At the DFT (r2SCAN) level, K2ThF6 in P-62m shows a NLO coefficient d_powder of 0.29 pm/V, a maximum SHG coefficient d for parallel pump and harmonic polarizations of 0.42 pm/V and a Miller coefficient of 0.145 pm/V. According to r2SCAN+rVV10 with HSE06 band edges, an aluminum vacancy defect in AlZnSbTe in No. 160 (remark: further charges may be stable) has a zero-phonon energy for hole capture at a centre of charge -3 of 1.30 eV, a structural relaxation energy after a defect of charge -3 captures a hole of 0.17 eV, an average phonon energy for hole capture in charge state -3 of 22 meV, a lower bound to the Huang-Rhys S factor for hole capture at a centre in charge state -3 of 7.7, a ΔEb (classical, nonradiative hole capture, q = -3) of 1.87 eV and an emission maximum assuming radiative hole capture by a center of charge -3 of 1.13 eV. According to DFT (r2SCAN), Au2HfCa in No. 123 has an unscreened intraband plasma energy of 4.74 eV, a minimum unscreened plasma energy over polarizations of 2.92 eV, a lowest plasmon energy of 11.90 eV, a plasmonic quality factor −ε1/ε2 at 633 nm of 0.13, an absorptance averaged over the solar spectrum in the opaque limit of 45 % and a visible transmittance T_vis at a film thickness of 10 nm of 39 %. According to DFT (r2SCAN), Sn3Pb4Ce3 in No. 65 has a DOS at EF with SOC of 0.57 per eV per atom. According to r2SCAN shifted to the HSE06 gap, beta-lanthanum disulfide has an a-axis refractive index at 589 nm of 3.13, a refractive index at 589 nm for light polarized along b of 2.75 and an index of refraction for c-polarized light (589 nm) of 2.91. According to DFT (r2SCAN), SrMgPt2Ga in I-4m2 has a Sr 4d projected DOS at the Fermi level (states/eV per Sr atom) of 0.36, a Pt 5d projected DOS at the Fermi level (states/eV per Pt atom) of 0.23, a Ga 4s projected DOS at the Fermi level (states/eV per Ga atom) of 0.079 and a Ga 4p projected DOS at the Fermi level (states/eV per Ga atom) of 0.58. At the optB88-vdW level, TlGaTe2 in I4/mcm shows a longitudinal acoustic velocity (vL) of 2.54 km/s, a transverse sound velocity vt of 1.43 km/s and a Debye temperature of 148 K. As measured, it has a Debye temperature of 155 K (TlSe type). According to r2SCAN+rVV10, Ta4AuCo2Se12 in No. 12 has a nearest-neighbour bond length d(Co–Se) of 2.36 Å, a nearest-neighbour bond length d(Au–Se) of 2.50 Å and a nearest-neighbour bond length d(Ta–Se) of 2.50 Å.